Calculated properties

NbPt (#221) | HSEsol | unit cell volume (Z = 1) 32.77 Å³
quartz (silica) (#154) | r2SCAN+U | unit cell volume (9 atoms) 113.8 Å³
HfSn4Se10 (#164) | r2SCAN+D3(BJ) | unit cell volume (Z = 1) 391.2 Å³
Ta4CN3 (#6) | DFT-PBEsol | unit cell volume (8 atoms) 93.40 Å³ | volume per atom 11.68 Å³